Simulation summary

Compound	Symmetry	Theory	Result
orthorhombic AlPd2	Pnma	SCAN	volume of the conventional unit cell 169.4 Å³; number of formula units Z 4
monoclinic NbMgEuSrO6	Cm	r2SCAN	volume of the conventional unit cell 248.0 Å³; number of atoms in the cell 20
tetragonal Pd2CaPAs	P4mm	SevenNet-l3i5 (machine-learned potential)	volume of the conventional unit cell (Z = 1) 91.84 Å³; volume per atom 18.37 Å³
hexagonal Al6ZrY	P-6m2	r2SCAN	volume of the conventional unit cell 145.9 Å³; number of formula units Z 1
MgCu4Sn	F-43m	r2SCAN	volume of the conventional unit cell (24 atoms) 340.8 Å³
orthorhombic Cu4AgLi5	Cmmm	PBEsol	volume of the conventional unit cell 268.3 Å³; number of formula units Z 2
orthorhombic Pb3O3HCl	Pmc21	r2SCAN+rVV10	volume of the conventional unit cell (32 atoms) 600.0 Å³; volume per atom 18.75 Å³
Li2CeF6	P-31m	r2SCAN	volume of the conventional unit cell (9 atoms) 107.2 Å³
willemite (zinc silicate)	-	PBE+D3	volume of the conventional unit cell (hexagonal axes) 1594 Å³; number of atoms in the cell 126; volume per atom 12.65 Å³
trigonal Th2NAsO	P3m1	r2SCAN	volume of the conventional unit cell (Z = 1) 99.72 Å³; volume per atom 19.94 Å³
rhombohedral barium telluride	R3m	HSE06	volume of the conventional unit cell (hexagonal axes, 12 atoms) 525.0 Å³
monoclinic In2AuLiSe4	C2/m	r2SCAN+rVV10	volume of the conventional unit cell (Z = 4) 810.9 Å³; volume per atom 25.34 Å³
rhombohedral In2ScYN4	R3m	PBEsol	volume of the conventional unit cell (hexagonal axes, 24 atoms) 303.5 Å³
tetragonal InFe7N2	P4/mmm	PBEsol	volume of the conventional unit cell 106.3 Å³; number of atoms in the cell 10
CaCu2Sn2	C2/m	r2SCAN	volume of the conventional unit cell (10 atoms) 211.2 Å³; volume per atom 21.12 Å³
B2 RuAl	Pm-3m	PET-MAD-S 1.6 (machine-learned potential)	volume of the conventional unit cell 26.48 Å³; number of formula units Z 1
hexagonal silver aluminate	P63/mmc	MACE-MPA-0 (machine-learned potential)	volume of the conventional unit cell 92.15 Å³; number of atoms in the cell 8
K2Na2InAl3Bi4Sb12	Pm	r2SCAN+rVV10	volume of the conventional unit cell (24 atoms) 784.3 Å³; volume per atom 32.68 Å³
SrAg2SiS4	I-42m	r2SCAN	volume of the conventional unit cell 351.0 Å³; number of atoms in the cell 16
tetragonal Ni10KGe5	P4/m	r2SCAN	volume of the conventional unit cell (Z = 4) 867.8 Å³; volume per atom 13.56 Å³
stannite-type SnHgCu2Te4	-	r2SCAN+D3(BJ)	volume of the conventional unit cell (16 atoms) 475.3 Å³; volume per atom 29.70 Å³
trigonal ZnCd4S5	P3m1	r2SCAN+rVV10	volume of the conventional unit cell 477.6 Å³; number of formula units Z 2
Ti2NiAl9	P-1	PBEsol	volume of the conventional unit cell 183.4 Å³; number of atoms in the cell 12
monoclinic Al3NiRh2	P2/m	PET-OMat-S (machine-learned potential)	volume of the conventional unit cell 78.66 Å³; number of formula units Z 1
Co3Pt	Pmmm	r2SCAN	volume of the conventional unit cell 48.48 Å³; number of formula units Z 1; volume per atom 12.12 Å³
monoclinic W4Nb2Ta2B3C	Cm	PBEsol	volume of the conventional unit cell (Z = 2) 320.9 Å³
V2O5	I4/mmm	PBE	volume of the conventional unit cell 216.9 Å³; number of atoms in the cell 14
β-potassium borohydride	-	r2SCAN	volume of the conventional unit cell 143.4 Å³; number of atoms in the cell 12; volume per atom 11.95 Å³
trigonal TaSi3CGe3	P3m1	PET-OMAD-S (machine-learned potential)	volume of the conventional unit cell 148.2 Å³; number of atoms in the cell 8; volume per atom 18.52 Å³
orthorhombic Zn2Cu4SiGeO4Te4	Amm2	r2SCAN	volume of the conventional unit cell 574.9 Å³; number of atoms in the cell 32; volume per atom 17.96 Å³
hexagonal ordered GaSe0.75S0.25	P63mc	r2SCAN+rVV10	volume of the conventional unit cell 380.8 Å³; number of atoms in the cell 16
BiMg2Se3F	P21/c	r2SCAN+rVV10	volume of the conventional unit cell (56 atoms) 1236 Å³